- La2IrGa8 [P4/mmm, No. 123]: r2SCAN interband ε2 (3 eV) 9.8, interband ε2 (5 eV) 8.5